Simulation summary

r2SCAN meta-GGA gives the Mg_Li× defect (site 1 of 2) in monoclinic Li2MgRuO4 (P2/m) (cell size N_atoms = 32) a mean outward shift of the defect site's first shell of neighbours of -0.065 Å and a largest shift of a host atom of 0.081 Å. r2SCAN meta-GGA gives Ca3Rh2Zn4 (C2/m) a nearest neighbours (Rh–Zn) of 2.46 Å, a nearest neighbours (Ca–Rh) of 3.00 Å and a nearest neighbours (Ca–Zn) of 3.07 Å. rev-vdW-DF2 gives stibnite Sb2S3 (Pnma) (-1.5% uniaxial strain along [001]) a hole mass (harmonic mean over directions) of 0.790 m_e, an energy relative to the unstrained cell of 0.831 meV/atom and a uniaxial stress, positive in tension of -0.719 GPa. MS0 gives cubic Y2CuAl (Fm-3m) a formation energy of -0.3 eV per atom. r2SCAN meta-GGA predicts that CaIrO3-type sodium trifluorozincate has a field gradient Vzz (Na) of 0.31 ×10²¹ V/m², a field gradient's asymmetry (Na) of 0.59, a quadrupole coupling size (Na) of 0.777 MHz, a highest NQR line (Na) of 0.410 MHz, a field gradient Vzz (Zn) of 2.09 ×10²¹ V/m² and a field gradient's asymmetry (Zn) of 0.44. r2SCAN meta-GGA predicts that Li2SrZnF6 (R3) has a hole mass (in the ab plane) of 24 m_e and a hole mass (along c) of 18 m_e. r2SCAN meta-GGA predicts that the (110) surface of Be2GeO4 (Pnma) has a surface energy of 1.0 J/m². r²SCAN+rVV10 predicts that LiCu5Br12 (C2/m) has an electron effective mass of 5.40 electron masses.